DFT results

CuFeSc₂O₆ (space group C2/m) by r2SCAN+U → unit cell volume (20 atoms) 218.6 Å³